According to r2SCAN, YAgAl (C2/m) has a mean net atomic charge of Y from Bader analysis of 1.65 e, a mean net atomic charge of Ag from Bader analysis of -1.63 e and a mean net atomic charge of Al from Bader analysis of -0.02 e.

At the HSE06 level, ordered Hf0.5Ti0.5O2 (P21212) shows a calculated lowest direct bandgap of 4.34 eV and a calculated band gap in the presence of spin-orbit coupling of 4.34 eV. When Hf0.5Ti0.5O2 (orthorhombic, Pbcn) is measured, the optical gap is 3.42 eV (film, as deposited, indirect allowed transition, XPS Hf:Ti 0.48:0.52, optical absorption).

According to r²SCAN + SOC, holes in La3Ga5SnO14 (P321) has a thermoelectric power at 900 K and a carrier density of 1e+18 cm⁻³ of 840 μV/K, a thermoelectric power at 900 K and a carrier density of 1e+19 cm⁻³ of 642 μV/K, a thermoelectric power at 900 K and a carrier density of 1e+20 cm⁻³ of 444 μV/K and a thermoelectric power at 900 K and a carrier density of 1e+21 cm⁻³ of 245 μV/K.

According to r²SCAN+U, TiSn2V3(PO4)6 (P1) has a V 3d orbital occupancy per atom of 3.0, a band center ε_3d − E_VBM of occupied V states of -2.91 eV, a P 3p orbital occupancy per atom of 1.0, a band center ε_3p − E_VBM of occupied P states of -6.68 eV, an O 2p orbital occupancy per atom of 5.0 and a band center ε_2p − E_VBM of occupied O states of -4.46 eV.

At the r2SCAN level, YFeCo2 (R-3m) shows an orbital-resolved DOS at EF for Y 4d (eV⁻¹ per Y atom) of 0.38, an orbital-resolved DOS at EF for Fe 3d (eV⁻¹ per Fe atom) of 0.35 and an orbital-resolved DOS at EF for Co 3d (eV⁻¹ per Co atom) of 0.71.

At the r²SCAN+rVV10 with HSE06 band edges level, a Te antisite on the Zn site in Zn3Te2Se (Cc) (site 4a at 0.03 0.42 0.02) shows a no-phonon line energy for hole trapping by the defect in charge state -1 of 1.32 eV, a lattice relaxation energy for hole capture by the -1 charge state of 0.46 eV, an avg. phonon energy (h⁺ capture at q = -1) of 12 meV, a classical NMP hole-capture barrier (initial charge state -1) of 0.41 eV, an emission peak energy for radiative hole capture in charge state -1 of 0.87 eV and a PL FWHM (300 K, hole capture, initial charge -1) of 0.37 eV.

At the r2SCAN level, Fe5Cu (Cmmm) shows a mean net atomic charge of Fe from Bader analysis of 0.07 e and a mean net atomic charge of Cu from Bader analysis of -0.35 e.

According to HSE06, half-Heusler DyPdBi (remark: doubtful: the cells may be in different spin or electronic states, so their differences needn't come from the stated change) has a D(E) averaged from about 0.4 eV below to about 0.4 eV above EF of 1.333 states/eV per atom, a spin polarization near EF of -96.68 % and a largest single-site spin moment (m_max) of 4.958 Bohr magnetons.

According to r²SCAN+U+rVV10, PbInCrCl6 (P312) has a Cr 3d orbital occupancy per atom of 4.5, a band center ε_3d − E_VBM of occupied Cr states of -3.01 eV, a Cl 3p orbital occupancy per atom of 5.4 and a band center ε_3p − E_VBM of occupied Cl states of -2.86 eV.

At the rev-vdW-DF2 level, SrHg2In2 (I4/mmm) shows a V/N of 28 Å^3/atom.

According to r2SCAN, LuGaO3 (P63cm) (at 600 K) has a κph of 7.1 W/m-K, an isotope-pure lattice thermal conductivity (LTC) of 7.2 W/m-K, a lattice contribution to the thermal conductivity with 100 nm grains of 4.3 W/m-K, a lattice thermal diffusivity of 2.2 mm²/s, a volumetric specific heat at constant volume of 3.27 MJ/(m³ K) and an anharmonic phonon line width in % of frequency (heat-capacity-weighted average) of 4.2.

At the r2SCAN level, LaTi2Zn9 (R-3m) shows a Zn 3d orbital occupancy per atom of 10 and a zinc 3d band centre (filled states only, Fermi level at zero) of -7.60 eV.